DFT results

## AuMgAgSiTe$_4$ (I$\bar{4}$, no. 82), temperature: 300
Boltzmann equation in r2SCAN+rVV10 results
average phonon broadening relative to mode frequency at 300 K from the BTE with the r2SCAN functional: 14.33 %